Calculated properties

r2SCAN+rVV10 predicts that CaNTe in #14 has a cell volume V of 355.2 Å³ and a number of formula units Z of 4.